Calculated properties

- tetragonal dihafnium silicide in I4/mcm, (001) plane strained biaxially by +2.4%, remaining dimensions unchanged: PBEsol (remark: without LO-TO splitting) highest Γ-point phonon frequency 339 1/cm
- amorphous Ti0.81Hf0.11Bi0.08Ox: r²SCAN+rVV10 (remark: a learned potential made the glass; this method failed its lab check; its conductivities tend to be low) κAF at 600 K 1.24 W/mK